Computed values

La2Pd2SbAs (P-6m2) / r²SCAN / CIE L*: 73 / CIE 1976 a* coordinate: 3 / b* value: 7 / colour coordinate C* (CIELAB): 8
Fe2NiCu (P4mm) / r²SCAN / CIE L*: 82 / CIE 1976 a* coordinate: 1 / b* value: 6 / colour coordinate C* (CIELAB): 6
Y3Cu4P4O2 (I4/mmm) / r²SCAN / CIE L*: 69 / CIE 1976 a* coordinate: -2 / b* value: -8 / colour coordinate C* (CIELAB): 8
MgMnPt2 (P4/mmm) / r²SCAN / CIE L*: 79 / CIE 1976 a* coordinate: 0.00 / b* value: 5 / colour coordinate C* (CIELAB): 5
Ca2AuGa7 (P-4m2) / r²SCAN / CIE L*: 82 / CIE 1976 a* coordinate: -1 / b* value: -2 / colour coordinate C* (CIELAB): 2
Ca2MgN (R-3m) / r²SCAN / CIE L*: 77 / CIE 1976 a* coordinate: 7 / b* value: 15 / colour coordinate C* (CIELAB): 16
IrAgGa4 (Cmmm) / r²SCAN / CIE L*: 77 / CIE 1976 a* coordinate: 4 / b* value: 3 / colour coordinate C* (CIELAB): 5
Ba6In2OF (Fm-3m) / r2SCAN+rVV10 / CIE L*: 72 / CIE 1976 a* coordinate: -1 / b* value: 8 / colour coordinate C* (CIELAB): 8